Task: estimate the PBE result for Fe in I4/mmm.
Answer: volume of the unit cell 21.58 Å³, number of atoms in the cell 2 and volume per atom 10.79 Å³

Task: estimate the MACE-MPA-0 (machine-learned potential) result for PbSnPBi in R3m.
Answer: volume of the unit cell (hexagonal axes, 12 atoms) 411.9 Å³ and volume per atom 34.33 Å³

Q: What does r2SCAN give for the hafnium zirconium nitride HfZr4N in C2/c?
A: The volume of the unit cell is 478.1 Å³ and the number of formula units Z is 4.

Task: estimate the PBEsol result for the lanthanum scandium oxide La4Sc2O9 in P-3m1.
Answer: volume of the unit cell 214.4 Å³ and number of formula units Z 1

Task: estimate the rVV10 result for CTe2 in Pnma.
Answer: volume of the unit cell (12 atoms) 405.6 Å³

Q: What does r2SCAN give for the rubidium chromium oxide Rb2Cr4O13 in P21/c?
A: The volume of the unit cell (Z = 4) is 1287 Å³ and the volume per atom is 16.94 Å³.

Task: estimate the revPBE result for the indium scandium aluminum oxide In2ScAlO4 in P-3m1.
Answer: volume of the unit cell (Z = 1) 110.3 Å³ and volume per atom 13.79 Å³

Q: What does r2SCAN give for CuPS3 in P42/mnm?
A: The volume of the unit cell (20 atoms) is 421.4 Å³ and the volume per atom is 21.07 Å³.

Task: estimate the r2SCANh result for wurtzite LiF.
Answer: volume of the unit cell (Z = 2) 39.04 Å³

Q: What does PBEsol give for the lead zirconium titanium oxide Pb2ZrTiO6 in Imm2?
A: The volume of the unit cell is 266.4 Å³ and the number of atoms in the cell is 20.

Q: What does PBEsol give for Cr4BC in P4/mbm?
A: The volume of the unit cell is 213.6 Å³ and the number of formula units Z is 4.

Q: What does r2SCAN+U+rVV10 give for Zn2MnSnO6 in P-1?
A: The volume of the unit cell (Z = 8) is 881.6 Å³.

Q: What does MACE-MPA-0 (machine-learned potential) give for Hf2CN in P4/mmm?
A: The volume of the unit cell (Z = 1) is 47.70 Å³.

Task: estimate the r2SCAN+D3(BJ) result for In4SbSe3 in I4/mmm.
Answer: volume of the unit cell (16 atoms) 405.3 Å³

Q: What does PBE+D3(BJ) give for trigonal Te in P3121?
A: The volume of the unit cell (3 atoms) is 96.11 Å³.

Task: estimate the r2SCAN+rVV10 result for Ag7Cu2 in R-3.
Answer: volume of the unit cell (hexagonal axes, 27 atoms) 426.3 Å³

Task: estimate the r2SCAN+rVV10 result for fcc Ar.
Answer: volume of the unit cell 135.9 Å³ and number of atoms in the cell 4

Task: estimate the HSE06 result for C15 Ni2La.
Answer: volume of the unit cell 392.6 Å³, number of atoms in the cell 24 and volume per atom 16.36 Å³

Q: What does PET-MAD-S 1.6 (machine-learned potential) give for intermetallic Ag5Cu3 in I4mm?
A: The volume of the unit cell (Z = 2) is 243.2 Å³.

Q: What does r2SCAN give for the lanthanum rhodium boride La2Rh5B4 in Fmmm?
A: The volume of the unit cell is 627.3 Å³, the number of formula units Z is 4 and the volume per atom is 14.26 Å³.

Q: What does PBE give for Zn2GeS4 in I-4?
A: The volume of the unit cell (Z = 2) is 298.8 Å³ and the volume per atom is 21.34 Å³.

Task: estimate the PET-OMat-S (machine-learned potential) result for B2 HfRu in Pm-3m.
Answer: volume of the unit cell 34.09 Å³, number of formula units Z 1 and volume per atom 17.04 Å³

Task: estimate the LDA result for gamma-Ni.
Answer: volume of the unit cell (4 atoms) 39.98 Å³

Task: estimate the PBE result for UNb3B6 in Amm2.
Answer: volume of the unit cell 219.2 Å³ and number of formula units Z 2